Calculated properties

MACE-MPA-0 (machine-learned potential) predicts that SrTaNO₂ (space group #26) has a volume of the unit cell of 135.8 Å³ and a number of formula units Z of 2.

PET-OMAD-S (machine-learned potential) predicts that Y₄N₂Br₅Cl (space group #8) has a volume of the unit cell (24 atoms) of 598.2 Å³.

PET-MAD-S 1.6+D3(BJ) (machine-learned potential) predicts that ZrSnSe₄ (space group #36) has a volume of the unit cell (Z = 4) of 645.1 Å³.

DFT (PBEsol) gives Ag₅In₃ (space group #12) (remark: doubtful: the cells may differ in a second way, such as a distortion that only some of them made, so their differences needn't come from the stated change) a volume of the unit cell (16 atoms) of 300.7 Å³.

DFT (PBEsol) gives BaZnAgSnGe (space group #44) a volume of the unit cell of 234.7 Å³ and a number of atoms in the cell of 10.

DFT (PBEsol) gives LiCa2NTe (space group C2/m) (remark: doubtful: it relaxed to a cell whose proportions differ from the given one's by over 8%) a volume of the unit cell (Z = 2) of 197.5 Å³ and a volume per atom of 19.75 Å³.

DFT (r2SCAN) predicts that Tl2ZrCl4Br2 (space group C2/m) has a volume of the unit cell (18 atoms) of 547.6 Å³.

DFT (r2SCAN) predicts that Ca₂Ag (space group #139) has a volume of the unit cell of 184.7 Å³ and a number of formula units Z of 2.

DFT (PBE) gives zinc-blende gallium nitride a volume of the unit cell of 94.19 Å³ and a number of atoms in the cell of 8.

PET-MAD-S 1.6+D3(BJ) (machine-learned potential) predicts that Sn₂TiS₄Se₂ (space group #156) has a volume of the unit cell of 204.5 Å³ and a number of formula units Z of 1.

DFT (r2SCAN) predicts that VNiPt₂ (space group #139) has a volume of the unit cell (Z = 2) of 108.0 Å³.

DFT-LDA predicts that rock-salt cesium fluoride has a volume of the unit cell (Z = 4) of 197.8 Å³.

DFT-LDA gives rhombohedral bismuth selenide a volume of the unit cell (hexagonal axes) of 408.7 Å³, a number of formula units Z of 3 and a volume per atom of 27.25 Å³.

r²SCAN+rVV10 predicts that SbAlO3 (space group R3m) has a volume of the unit cell (hexagonal axes) of 168.2 Å³, a number of formula units Z of 3 and a volume per atom of 11.21 Å³.

DFT (r2SCAN) predicts that CaAu10Zn2 (space group Fmmm) has a volume of the unit cell (52 atoms) of 954.2 Å³.

DFT (PBEsol) gives ordered In₀.₂Ga₀.₈As (space group #160) a volume of the unit cell (hexagonal axes) of 712.3 Å³ and a number of atoms in the cell of 30.